crystal; space group; theory; result
Mg3NF3; Pm-3m; r²SCAN; volume of the unit cell (Z = 1) 74.41 Å³
T′-La2CuO4; I4/mmm; PBEsol; cell volume V (14 atoms) 196.1 Å³
Mn2Ga3Si2; I4/mmm; r²SCAN; "cell volume V 192.4 Å³; number of formula units Z 2"
antiferrodistortive strontium titanium oxide; -; r²SCAN; unit-cell volume (20 atoms) 238.4 Å³
Ba3GeS5; Pnma; r²SCAN; unit-cell volume (Z = 4) 1008 Å³
Ge3Bi2Se3Te3; C2/m; SevenNet-0 (machine-learned potential); "unit cell volume 653.8 Å³; number of formula units Z 2"
Co3WSi8; Cmmm; PBE; "cell volume 331.8 Å³; number of atoms in the cell 24"
CuNiZr; P-62m; r²SCAN; "unit cell volume 133.0 Å³; number of formula units Z 3"